{"formula": "Co3Ta2", "sg": "Fdd2", "xc": "r2SCAN", "net magnetic moment [μB per atom]": 0.0}
{"formula": "VAlSc2O6", "sg": "R3", "xc": "r²SCAN+U", "net magnetic moment [μB per atom]": 0.0}
{"formula": "Ta2BaF11", "sg": "Ibam", "xc": "r2SCAN", "net magnetic moment [μB per atom]": 0.1}
{"formula": "PaAu2Rb2Te4", "sg": "C2/m", "xc": "r²SCAN+rVV10", "net magnetic moment [μB per atom]": 0.0}
{"formula": "La4Ag", "sg": "I4/mmm", "xc": "r2SCAN", "net magnetic moment [μB per atom]": 0.2}
{"formula": "Np3PaK4O12", "sg": "R-3", "xc": "r²SCAN+U", "net magnetic moment [μB per atom]": 0.3}
{"formula": "Sc5BiTl2Te10", "sg": "C2/m", "xc": "HSE06", "net magnetic moment [μB per atom]": 0.0}
{"formula": "Mn2Cl2BrI", "sg": "R3m", "case": "ε_[0001] = +1%, uniaxial", "xc": "r²SCAN+rVV10", "net magnetic moment [μB per atom]": 1.7}
{"formula": "Al12Mn", "sg": "Im-3", "xc": "r2SCAN", "net magnetic moment [μB per atom]": 0.0}
{"formula": "InMg3N3", "sg": "Ima2", "xc": "r2SCAN", "net magnetic moment [μB per atom]": 0.0}
{"formula": "RhOs3SrB4", "sg": "P2", "xc": "r2SCAN", "net magnetic moment [μB per atom]": 0.0}
{"formula": "PaSc2Rb3Te6", "sg": "C2/m", "xc": "r²SCAN+rVV10", "net magnetic moment [μB per atom]": 0.0}
{"formula": "Ti2Ta2CN3", "sg": "Pm", "xc": "r2SCAN", "net magnetic moment [μB per atom]": 0.3}
{"formula": "KZr2Nb2Ge2O", "sg": "P4/nmm", "xc": "r2SCAN", "net magnetic moment [μB per atom]": 0.0}
{"formula": "La2Ge", "sg": "I4/mmm", "xc": "r2SCAN", "net magnetic moment [μB per atom]": 0.1}
{"formula": "AuPt6Cr", "sg": "P4/mmm", "case": "ferromagnetic", "xc": "PBEsol", "net magnetic moment [μB per atom]": 0.3}
{"formula": "In2Fe4NaSbO12", "sg": "P2_1/c", "xc": "r²SCAN+U", "net magnetic moment [μB per atom]": 0.0}
{"formula": "ordered ZnSe0.2S0.8", "sg": "R3m", "xc": "r²SCAN+rVV10", "net magnetic moment [μB per atom]": 0.0}
{"formula": "Sc5Si3", "sg": "I4/mcm", "xc": "r2SCAN", "net magnetic moment [μB per atom]": 0.1}
{"formula": "TiTaMn2Ge2", "sg": "P-62m", "xc": "r2SCAN", "net magnetic moment [μB per atom]": 0.9}
{"formula": "Pu2Ti2O5Se2", "sg": "I4/mmm", "xc": "r2SCAN", "net magnetic moment [μB per atom]": 0.9}
{"formula": "WMoS4", "sg": "Pmn21", "xc": "r2SCAN", "net magnetic moment [μB per atom]": 0.0}
{"formula": "Fe9Nb2Zr", "sg": "R-3m", "xc": "r2SCAN", "net magnetic moment [μB per atom]": 1.5}
{"formula": "MnZn2WO6", "sg": "P1", "case": "spins up-up-down", "xc": "optPBE-vdW", "net magnetic moment [μB per atom]": 0.2}